{"compound": "La8GeSb3Te4", "space_group": "R-3m", "method": "r²SCAN+rVV10", "occupied Ge 4p band center relative to the Fermi level [eV]": -1.43, "5s-projected electron count per Sb site in the occupied bands": 1.5, "occupied Sb 5s band center relative to the Fermi level [eV]": -9.23, "5p-projected electron count per Sb site in the occupied bands": 3.7, "occupied Sb 5p band center relative to the Fermi level [eV]": -2.36, "5s-projected electron count per Te site in the occupied bands": 1.6}
{"compound": "GeIrTe₄", "space_group": "C2/m", "method": "r²SCAN+rVV10", "occupied Te 5s band center relative to the Fermi level [eV]": -11.46, "5p-projected electron count per Te site in the occupied bands": 4.1, "occupied Te 5p band center relative to the Fermi level [eV]": -3.25}
{"compound": "PuSb", "space_group": "Fm-3m", "method": "r²SCAN+rVV10", "occupied Sb 5p band center relative to the Fermi level [eV]": -2.06}
{"compound": "La2SiTe", "space_group": "R-3m", "method": "r²SCAN+rVV10", "occupied Te 5s band center relative to the Fermi level [eV]": -11.14, "5p-projected electron count per Te site in the occupied bands": 4.5, "occupied Te 5p band center relative to the Fermi level [eV]": -2.88}
{"compound": "RbAmS₄", "space_group": "P4/nbm", "method": "r²SCAN+rVV10", "occupied S 3p band center relative to the Fermi level [eV]": -3.19}
{"compound": "AgMgSn₂Te₄", "space_group": "P2/m", "method": "r²SCAN+rVV10", "occupied Te 5s band center relative to the Fermi level [eV]": -11.45, "5p-projected electron count per Te site in the occupied bands": 4.6, "occupied Te 5p band center relative to the Fermi level [eV]": -2.92}
{"compound": "ordered YTe₀.₂₅Se₀.₅S₀.₂₅", "space_group": "P2/m", "method": "DFT-r2SCAN", "occupied Se 4p band center relative to the Fermi level [eV]": -5.03, "3p-projected electron count per S site in the occupied bands": 4.6, "occupied S 3p band center relative to the Fermi level [eV]": -5.66}
{"compound": "Sc₄C₂Bi", "space_group": "R3̄m", "method": "DFT-r2SCAN", "occupied Bi 6p band center relative to the Fermi level [eV]": -3.29}
{"compound": "La₂Sc₂CBi₂", "space_group": "I4/mmm", "method": "r²SCAN+rVV10", "occupied C 2p band center relative to the Fermi level [eV]": -2.48, "6s-projected electron count per Bi site in the occupied bands": 1.6, "occupied Bi 6s band center relative to the Fermi level [eV]": -11.38, "6p-projected electron count per Bi site in the occupied bands": 3.7, "occupied Bi 6p band center relative to the Fermi level [eV]": -2.95}
{"compound": "Ni₃SnSe₂S₂", "space_group": "C2", "method": "DFT-r2SCAN", "occupied Se 4p band center relative to the Fermi level [eV]": -4.21, "3p-projected electron count per S site in the occupied bands": 4.7, "occupied S 3p band center relative to the Fermi level [eV]": -4.84}
{"compound": "La₃RuC₃", "space_group": "Cmcm", "method": "DFT-r2SCAN", "occupied C 2p band center relative to the Fermi level [eV]": -2.68}
{"compound": "ordered Zr₀.₅Ti₁.₅CS", "space_group": "P3m1", "method": "DFT-r2SCAN", "occupied S 3p band center relative to the Fermi level [eV]": -5.10}
{"compound": "Hf₄Ta₂C₃As₃", "space_group": "C2/c", "method": "DFT-r2SCAN", "occupied As 4s band center relative to the Fermi level [eV]": -11.40, "4p-projected electron count per As site in the occupied bands": 3.7, "occupied As 4p band center relative to the Fermi level [eV]": -3.38}
{"compound": "Y8As4P3S", "space_group": "R-3m", "method": "DFT-r2SCAN", "occupied P 3p band center relative to the Fermi level [eV]": -2.88, "3p-projected electron count per S site in the occupied bands": 4.7, "occupied S 3p band center relative to the Fermi level [eV]": -4.79}
{"compound": "AuGeTe3", "space_group": "C2/m", "method": "r²SCAN+rVV10", "occupied Te 5s band center relative to the Fermi level [eV]": -11.59, "5p-projected electron count per Te site in the occupied bands": 4.2, "occupied Te 5p band center relative to the Fermi level [eV]": -3.16}
{"compound": "Y2PdAs2", "space_group": "P63mc", "method": "DFT-r2SCAN", "occupied As 4p band center relative to the Fermi level [eV]": -3.23}
{"compound": "La4PtS7", "space_group": "C2/m", "method": "DFT-r2SCAN", "occupied S 3p band center relative to the Fermi level [eV]": -2.24}
{"compound": "BaLaPdS3", "space_group": "Cmcm", "method": "r²SCAN+rVV10", "occupied Pd 4d band center relative to the Fermi level [eV]": -2.39, "3p-projected electron count per S site in the occupied bands": 4.9, "occupied S 3p band center relative to the Fermi level [eV]": -2.56}
{"compound": "RbCe₂Br₈", "space_group": "P1̄", "method": "r²SCAN+U", "occupied Br 4p band center relative to the Fermi level [eV]": -1.78}
{"compound": "AgSnGeTe₃", "space_group": "P2₁/m", "method": "r²SCAN+rVV10", "occupied Ge 4s band center relative to the Fermi level [eV]": -7.79, "4p-projected electron count per Ge site in the occupied bands": 2.3, "5s-projected electron count per Te site in the occupied bands": 1.8, "occupied Te 5s band center relative to the Fermi level [eV]": -11.13, "5p-projected electron count per Te site in the occupied bands": 4.3, "occupied Te 5p band center relative to the Fermi level [eV]": -2.67}
{"compound": "Au₂InTe₃", "space_group": "Cc", "method": "r²SCAN+rVV10", "occupied Te 5s band center relative to the Fermi level [eV]": -11.63, "5p-projected electron count per Te site in the occupied bands": 4.4, "occupied Te 5p band center relative to the Fermi level [eV]": -3.16}
{"compound": "La₆As₃TeSe₂", "space_group": "C2/m", "method": "r²SCAN+rVV10", "occupied Se 4p band center relative to the Fermi level [eV]": -4.16}
{"compound": "Tl₄TeSe₂", "space_group": "Cmcm", "method": "r²SCAN+rVV10", "occupied Te 5p band center relative to the Fermi level [eV]": -2.41, "4p-projected electron count per Se site in the occupied bands": 4.5, "occupied Se 4p band center relative to the Fermi level [eV]": -2.49}
{"compound": "Hf₂Nb₄C₃As₃", "space_group": "C2/c", "method": "DFT-r2SCAN", "occupied As 4s band center relative to the Fermi level [eV]": -11.69, "4p-projected electron count per As site in the occupied bands": 3.6, "occupied As 4p band center relative to the Fermi level [eV]": -3.71}